Computed values

Heusler LaCu2In | r2SCAN | unit cell volume (Z = 4): 321.8 Å³ | volume per atom: 20.12 Å³
Sr2PdGa3 in Fmmm | PET-MAD-S 1.6 (machine-learned potential) | cell volume: 1210 Å³ | number of atoms in the cell: 48
Cd3Se2S in Cmc21, no. 36 | MACE-MPA-0 (machine-learned potential) | unit cell volume (24 atoms): 693.4 Å³
Cu2BiF8 in C2/m, no. 12 | rev-vdW-DF2 | volume of the unit cell (Z = 2): 299.3 Å³